Within r2SCAN, monoclinic Pd4AgP in C2/c is found to have a field gradient Vzz (Ag) of 1.59 ×10²¹ V/m², a field gradient's asymmetry (Ag) of 0.66, a field gradient Vzz (P) of 2.22 ×10²¹ V/m² and a field gradient's asymmetry (P) of 0.70.